Calculations on magnesite (MgCO3) (R-3c) with rev-vdW-DF2 yield a volume of the conventional unit cell (hexagonal axes, 30 atoms) of 282.6 Å³.

With PET-OMat-S (machine-learned potential), we obtain for Ti2AlN (P63/mmc) a volume of the conventional unit cell of 106.1 Å³ and a number of formula units Z of 2.

Calculations on GaAl2BN4 (Pm) with DFT (PBEsol) yield a volume of the conventional unit cell of 75.92 Å³ and a number of atoms in the cell of 8.

Calculations on triclinic ordered Ti0.5Hf0.5SnO4 (P-1) with DFT (PBEsol) yield a volume of the conventional unit cell (12 atoms) of 141.6 Å³.

Calculations on Na4Li2GeSbS2 (I4/mmm) with vdW-DF3-opt2 yield a volume of the conventional unit cell of 414.4 Å³ and a number of formula units Z of 2.

With PET-OMAD-S (machine-learned potential), we obtain for tetragonal Cu2YSi2 (I4/mmm) a volume of the conventional unit cell of 152.6 Å³ and a number of atoms in the cell of 10.

With DFT-LDA, we obtain for monoclinic Pb2Tl2S3 (C2/m) a volume of the conventional unit cell (Z = 2) of 363.9 Å³.

With r2SCAN meta-GGA, we obtain for cubic AgCo4Nb (F-43m) (remark: doubtful) a volume of the conventional unit cell of 308.7 Å³ and a number of atoms in the cell of 24.

With PET-OMAD-S (machine-learned potential), we obtain for hexagonal HfB2 a volume of the conventional unit cell of 29.27 Å³ and a number of atoms in the cell of 3.

Calculations on tetragonal PdTiSi2 (P4/mmm) with DFT (PBEsol) yield a volume of the conventional unit cell of 55.34 Å³ and a number of atoms in the cell of 4.

Calculations on orthorhombic Ga4Sr3 (Immm) with DFT (PBEsol) yield a volume of the conventional unit cell (Z = 2) of 391.3 Å³.

Calculations on full-Heusler TiRu2Ge with AM05 yield a volume of the conventional unit cell of 216.3 Å³ and a number of formula units Z of 4.

With r2SCAN+D4, we obtain for monoclinic Ga2ZnSiAsP3 (Cm) a volume of the conventional unit cell of 319.1 Å³, a number of formula units Z of 2 and a volume per atom of 19.94 Å³.

With r2SCAN meta-GGA, we obtain for tetragonal RhLaAs (I4_1md) a volume of the conventional unit cell of 264.2 Å³ and a number of formula units Z of 4.

Calculations on monoclinic SnCd3K2P4 (Cm) with DFT (PBEsol) yield a volume of the conventional unit cell of 505.9 Å³ and a number of formula units Z of 2.

Calculations on hexagonal Ni3Ta (P6_3/mmc) with SevenNet-0 (machine-learned potential) yield a volume of the conventional unit cell (Z = 2) of 98.01 Å³.

Calculations on triclinic AlCO4 (P-1) with r2SCAN+rVV10 yield a volume of the conventional unit cell of 867.6 Å³ and a number of formula units Z of 12.

Calculations on trigonal NiCuRb2Cl6 (P-3m1) with DFT-LDA (remark: doubtful) yield a volume of the conventional unit cell (10 atoms) of 218.4 Å³ and a volume per atom of 21.84 Å³.

With r2SCAN meta-GGA, we obtain for cubic InMgLaSr (F-43m) a volume of the conventional unit cell of 521.6 Å³, a number of formula units Z of 4 and a volume per atom of 32.60 Å³.

With r2SCAN+rVV10, we obtain for monoclinic Na8I3Br4 (C2/m) a volume of the conventional unit cell of 918.9 Å³ and a number of atoms in the cell of 30.

Calculations on rhombohedral Zr2CSn (R-3m) with MACE-MPA-0 (machine-learned potential) yield a volume of the conventional unit cell (hexagonal axes) of 216.6 Å³ and a number of formula units Z of 3.

Calculations on orthorhombic Al4AgCuIr2 (C222) with HSE06 hybrid DFT yield a volume of the conventional unit cell (Z = 2) of 222.7 Å³.

Calculations on monoclinic TiP3O9 (Cc) with r2SCAN+U yield a volume of the conventional unit cell of 1984 Å³ and a number of atoms in the cell of 156.

Calculations on trigonal InNi2AgSb (P3m1) with mBEEF yield a volume of the conventional unit cell of 83.92 Å³ and a number of formula units Z of 1.